Task: estimate the r2SCAN result for Ag3Sn co-doped with Ni (4 of 18 Ag sites) and Sb (1 of 6 Sn sites) (remark: it fails the test of stability).
Answer: volume change relative to the constituent elements -7.57 %, enthalpy of formation 0.0142 eV/atom and energy above the convex hull of competing phases 0.11 eV/atom

Q: What does r2SCAN give for Sc4Ru7Si6 (Im-3m)?
A: The energy above the convex hull is 99 meV per atom, the energy of cohesion is 5.97 eV/atom, the D(E_F) is 0.60 per eV per atom, the bare Sommerfeld coefficient is 23.8 mJ/(mol K²) and the density ρ is 6.87 g/cm3.

Q: What does PBEsol+DMFT give for TaTiMoPd (P4mm) (+3% shear strain between [100] and [001])?
A: The electronic heat capacity coefficient is 7.584 mJ/(mol K²).

Q: What does r2SCAN give for Ba2Ga3Al4Ge (P-4m2)?
A: The energy above the convex hull is 38 meV per atom, the energy of cohesion is 3.50 eV/atom, the D(E_F) is 0.22 per eV per atom, the bare Sommerfeld coefficient is 5.2 mJ/(mol K²) and the density ρ is 4.85 g/cm3.

Q: What does r2SCAN give for amorphous B26Fe58Mo5Zr11 alloy (remark: a learned potential made the glass)?
A: The S_vib at T = 300 K is 2.96 k_B per atom and the vibrational zero-point energy is 51.2 meV per atom.

Task: estimate the PBEsol result for HfNb3CN3 (Pm-3m, cubic).
Answer: lowest optical phonon frequency at Γ (imaginary shown as negative) 133.4 1/cm, mean linear expansion coefficient α at 300 K 7.373 10⁻⁶/K, overall Grueneisen parameter (T = 300 K) 2.345, heat capacity at 300 K under constant pressure 160.08 J/(mol K) and entropy S at T = 298.15 K 178.40 J/(mol K)

Q: What does r2SCAN give for Sr2Zn2Al (Immm)?
A: The energy above the convex hull is 0.0 meV per atom, the energy of cohesion is 2.28 eV/atom, the D(E_F) is 0.59 per eV per atom, the bare Sommerfeld coefficient is 6.95 mJ/(mol K²) and the density ρ is 4.18 g/cm3.

Task: estimate the r2SCAN result for Zr4PS5 (C2/m, monoclinic).
Answer: energy above the convex hull 25 meV per atom, energy of cohesion 5.85 eV/atom, D(E_F) 0.39 per eV per atom, bare Sommerfeld coefficient 9.1 mJ/(mol K²) and density ρ 4.36 g/cm3

Q: What does PBEsol+DMFT give for Co2PdGeSi2 (P4/mmm, tetragonal) (P = 12 GPa)?
A: The electronic heat capacity coefficient is 27.546 mJ/(mol K²).

Q: What does PBEsol+DMFT give for Pd (Fm-3m, cubic)?
A: The electronic heat capacity coefficient is 6.704 mJ/(mol K²).
When Pd (Fm-3m) is measured, the Sommerfeld coefficient is 9.4 mJ/(mol K²).

Task: estimate the r2SCAN result for YCoNi2Ga4 (R-3m).
Answer: energy above the convex hull 59 meV per atom, energy of cohesion 4.14 eV/atom, D(E_F) 0.42 per eV per atom, bare Sommerfeld coefficient 8.00 mJ/(mol K²) and density ρ 7.51 g/cm3

Task: estimate the r2SCAN result for wurtzite-stannite Ag2ZnGeS4.
Answer: S_vib(50 K) 48.8 J/(mol K), S_vib(100 K) 110.4 J/(mol K), S_vib(200 K) 208.8 J/(mol K), S_vib(298 K) 278.4 J/(mol K), S_vib(600 K) 411.2 J/(mol K) and S_vib(1000 K) 511.2 J/(mol K)
When Ag2ZnGeS4 (phase not stated) is measured, the standard entropy is 336.3 J/(mol K) (298 K).

Q: What does PBEsol+DMFT give for L12 PtNi3 (Pm-3m) (+1% biaxial strain in the (001) plane)?
A: The electronic heat capacity coefficient is 42.36 mJ/(mol K²).

Q: What does r²SCAN+U give for Na3VF6 (P21/c, monoclinic)?
A: The molar heat capacity at constant volume at 50 K is 43 J/(mol K), the molar heat capacity at constant volume at 100 K is 112 J/(mol K), the molar heat capacity at constant volume at 200 K is 187 J/(mol K), the molar heat capacity at constant volume at 298 K is 216 J/(mol K), the molar heat capacity at constant volume at 600 K is 240 J/(mol K) and the molar heat capacity at constant volume at 1000 K is 246 J/(mol K).

Q: What does r2SCAN give for Fe4CoPd15 (P4/mmm, tetragonal)?
A: The energy above the convex hull is 23 meV per atom, the energy of cohesion is 4.37 eV/atom, the D(E_F) is 0.56 per eV per atom, the bare Sommerfeld coefficient is 26.2 mJ/(mol K²) and the density ρ is 10.86 g/cm3.

Q: What does r2SCAN give for Sm3Cu4Ge4 (Immm, orthorhombic)?
A: The energy above the convex hull is 0.0 meV per atom, the D(E_F) is 0.20 per eV per atom, the bare Sommerfeld coefficient is 5.3 mJ/(mol K²) and the density ρ is 8.27 g/cm3.